DFT results

Ca2TaN3 in No. 36 by DFT (r2SCAN) → volume of the unit cell 389.0 Å³, number of formula units Z 4, volume per atom 16.21 Å³
rock-salt CdS in No. 225 by RPBE → volume of the unit cell (Z = 4) 173.1 Å³
GaAl4B3As8 in Cm by SevenNet-0 (machine-learned potential) → volume of the unit cell 631.2 Å³, number of atoms in the cell 32, volume per atom 19.72 Å³
Cu6CrO8Br in Fm-3m by r2SCAN+U → volume of the unit cell 731.5 Å³, number of atoms in the cell 64
LaNi4Ag in No. 187 by DFT (r2SCAN) → volume of the unit cell 92.52 Å³, number of atoms in the cell 6, volume per atom 15.42 Å³
Cr3Si-type Nb3Pt by PET-OMAD-S (machine-learned potential) → volume of the unit cell 135.2 Å³, number of atoms in the cell 8, volume per atom 16.90 Å³
MgScNO in No. 123 by DFT (r2SCAN) → volume of the unit cell 42.41 Å³, number of formula units Z 1
Hg2CdZnTe4 in I-42m by r2SCAN+rVV10 → volume of the unit cell 526.4 Å³, number of atoms in the cell 16